TaMo2 (I4/mmm) by EAM (force field) -> volume of the conventional unit cell 97.78 Å³, number of atoms in the cell 6
RbAu2In2 (C2/m) by DFT-r2SCAN -> volume of the unit cell (Z = 2) 277.1 Å³, volume per atom 27.71 Å³